| crystal | space group | method | sizes of spin moments (with spin-orbit coupling, Mn) [μB] |
|---|---|---|---|
| Sr3BiMnO6 | P21/c | r2SCAN+U | 3.13 |